r2SCAN+U predicts that Ni2P2O7 (C2/m) has an electron DOS mass m_de of 11 m_0, a conduction band effective density of states N_c at 300 K of 8.8e+20 cm⁻³, an energy of the next same-spin conduction band above the lowest conduction band of 0.03 eV, a valence-band hole effective mass of 5.0 m_0, a density-of-states mass m_d* for holes of 6.5 m_0 and a valence band effective density of states N_v at 300 K of 4.1e+20 cm⁻³.

r2SCAN+rVV10 with HSE06 band edges gives orthorhombic Ag2SeO4(011) covered by tetragonal Mo3B2(201) (remark: this method failed a lab check: a barrier's change between two metals on one substrate) a Schottky barrier to the conduction band of 0.117 eV and a Schottky barrier to the valence band of 1.92 eV.

HSE06 predicts that LiEuAsS3 (P21/c) has a high-frequency dielectric constant of 5.92, an index of refraction of 2.43, a linear birefringence of 0.234, a normal-incidence reflectivity from ε_∞ of 0.174 and an optical polarizability of 19.3 Å³ per formula unit.

r2SCAN+rVV10 predicts that UO2(SeO3) (P21/m) has a stiffness coefficient c46 of 6.5 GPa.

PET-OMat-S (machine-learned potential) predicts that L12 VPd3 (remark: not the ground state) has a minimum optical phonon frequency ω_min at the Γ point (imaginary modes negative) of 133.3 cm-1.

LDA predicts that the Ti-Ru-Co-Ga compound TiRuCoGa (F-43m) has a formation energy of -0.65 eV/atom.

r2SCAN gives the Zr-Ni-Zn compound Zr3Ni2Zn9 (Immm) an average Zr Bader charge of 1.49 e, an average Ni Bader charge of -0.58 e and an average Zn Bader charge of -0.37 e.

r2SCAN gives the Ti-Fe-Ru compound Ti3FeRu2 (P4/mmm) (remark: metallic, and in good metals electrons carry most of the heat) a B/G ratio of 1.85, a speed of longitudinal sound waves of 6.59 km/s, a shear-wave speed c_s of 3.69 km/s, an average sound velocity of 4.11 km/s, a T_D of 508 K and a minimum lattice thermal conductivity κ_min of 1.3 W/mK.

r2SCAN+rVV10 predicts that C7H5FeNO5 (P21/c) has a formation energy of -0.61 eV/atom.

r2SCAN predicts that BaSrCeBiO6 (P-1) has a volume of 16.4 Å³ per atom.

LDA predicts that Pb4S3Se (Amm2) (remark: doubtful: it includes the strain energy of another functional's geometry) has a formation energy of -0.54 eV/atom.

r2SCAN predicts that a Cd-on-Al substitution (Cd_Al) in β1-Cu3Al (25% Cd) (remark: doubtful: the k-mesh, or the interpolation on it, may be too coarse) has a DOS within ~0.4 eV of E_F of 0.288 states/eV per atom.